Calculated properties

NaBaLaCl₆ (P3), in the NaBaLaBr₆ lattice
functional: HSE06+BSE
remark: doubtful
Eb (lowest direct exciton): 1.639 eV
lowest dipole-allowed exciton energy: 4.627 eV
BSE refractive index at 589 nm: 1.769